First-principles data

## intermetallic ScNiAl2 (space group No. 63)
LDA results
cell volume V: 241.6 Å³
number of atoms in the cell: 16